Calculations on C$_{18}$H$_{12}$F$_{4}$MnN$_{2}$O$_{6}$ in P-1 with r2SCAN+rVV10 yield an EFG V$_{zz}$ (N) of -7.61 ×10²¹ V/m², a N quadrupolar asymmetry parameter η$_{Q}$ of 0.26, a magnitude of C$_{Q}$(N) of 3.76 MHz, a highest pure quadrupole resonance frequency of nitrogen of 3.07 MHz, an EFG V$_{zz}$ (Mn) of -1.46 ×10²¹ V/m² and a Mn quadrupolar asymmetry parameter η$_{Q}$ of 0.79.